First-principles data

Calculations on SnS [P21/m] with r2SCAN+rVV10 yield a mean bond length at the S site for 5-fold coordination of 2.890 Å.